Calculated properties

1. VO₃ [C2/m]: r²SCAN+rVV10 largest sphere-integrated spin magnetisation 0.57 Bohr magnetons
2. Rb₂PbGeBr₆ [R3̄], under an applied pressure of 3 GPa: PBEsol lowest ω_opt(Γ) (< 0 if imaginary) 12.19 cm⁻¹
3. HoAsO₄ (holmium arsenate) [I4₁/amd]: r2SCAN formation enthalpy -2.65 eV per atom
4. Li₂CeHgSe₄ [P2/m]: r2SCAN energy above hull (E_hull) 85 meV per atom, crystal binding energy relative to isolated atoms 3.45 eV per atom, calculated density 5.99 g cm⁻³, DFT+SOC formation energy -1.240 eV per atom
5. Zr₄TiMoN₆ [P3m1]: PBEsol lowest ω_opt(Γ) (< 0 if imaginary) 95.87 cm⁻¹
6. Al4ZrNbO10 [Amm2]: r2SCAN computed Eg 0.00 eV
7. hexagonal perovskite barium nickelate, biaxial ε∥ = +1.5%, (101̄0) plane: PBEsol total energy per atom referenced to zero strain 3.785 meV per atom, ⟨σ∥⟩ (tension positive) 3.048 GPa
8. LaNi₄Au [P6̄m2]: r2SCAN net magnetization 0.22 Bohr magnetons per atom
9. InAl₄P₄Sb [R3m]: r2SCAN atomic volume 23.1 A^3/atom
10. Y₂MgZn₂ [P4/mbm]: r2SCAN interband contribution to ε2 at 3 eV 6.0, interband contribution to ε2 at 5 eV 6.0
11. Sn in the Cu matrix (T = 600 K): r2SCAN grain boundary segregation free energy -0.607 eV, minimum segregation energy -1.01 eV, volume change per solute atom 10.6 Å3
12. chalcopyrite CdGeAs2 [I-42d]: r²SCAN+rVV10 (remark: may be too low, without LO-TO splitting) highest phonon frequency ω_max 273 cm⁻¹
13. tetragonal Co₂B(110) grown on monoclinic ZrO₂(111̄): r²SCAN+rVV10 smallest cross-interface atomic separation 1.89 angstrom, interface dipole barrier 0.62 eV
14. Ti/AlAs(110) Schottky contact: r²SCAN with HSE06 band edges (remark: this method failed a lab check: a barrier's change between two contacts on one III–V crystal; this method failed a lab check: a barrier's change between two nitrides or other such compounds on Si or Ge) electron Schottky barrier 0.656 eV, hole Schottky barrier 1.34 eV
15. MgMn₂(PO₄)₂ [C2/c]: r²SCAN+U principal component of the electric field gradient at the magnesium site 0.98 ×10²¹ V/m², (Vxx − Vyy)/Vzz at the Mg site 0.76, Mg quadrupolar coupling constant CQ (absolute value) 4.73 MHz, highest NQR transition frequency for Mg 1.30 MHz
16. CaGa₂S₄ (calcium thiogallate) [Cccm]: r2SCAN formation enthalpy -1.30 eV per atom